| compound | space group | theory | result |
|---|---|---|---|
| wurtzite magnesium sulfide | P6<sub>3</sub>mc | PBEsol | unit cell volume (Z = 2) 90.04 Å³ |
| Mg<sub>3</sub>Sc | P6<sub>3</sub>/mmc | MACE-MPA-0 (machine-learned potential) | unit cell volume (8 atoms) 185.0 Å³; volume per atom 23.13 Å³ |
| Ra<sub>5</sub>S<sub>6</sub>Sr | C2/m | r2SCAN+rVV10 | conventional cell volume (24 atoms) 822.0 Å³ |
| O<sub>7</sub>Sr<sub>3</sub>Ta<sub>2</sub> | I4/mmm | r²SCAN | unit cell volume 334.6 Å³; number of atoms in the cell 24 |
| Pd6In3Hf2Ga | Cmmm | SevenNet-l3i5 (machine-learned potential) | unit cell volume 432.1 Å³; number of atoms in the cell 24; volume per atom 18.01 Å³ |
| CN<sub>2</sub>Nb<sub>3</sub>V | Immm | vdW-DF2 | volume of the conventional unit cell 172.8 Å³; number of atoms in the cell 14 |
| CdBe3STe3 | R3m | HSE06 | cell volume V (hexagonal axes) 552.5 Å³; number of formula units Z 3 |
| AlMo<sub>2</sub>Ti<sub>3</sub> | P4/mmm | TPSS | unit cell volume 94.95 Å³; number of formula units Z 1 |
| LiCaSb | Pnma | WC | cell volume 288.1 Å³; number of formula units Z 4 |
| AgLiP<sub>2</sub>Sr<sub>2</sub> | P-6m2 | BEEF-vdW | conventional cell volume (Z = 1) 140.0 Å³; volume per atom 23.34 Å³ |
| In<sub>5</sub>N<sub>6</sub>Sc | Pmm2 | PBE | unit-cell volume (12 atoms) 189.8 Å³ |
| Ag<sub>2</sub>In<sub>4</sub>Sn | I4mm | SevenNet-0 (machine-learned potential) | cell volume (14 atoms) 343.1 Å³ |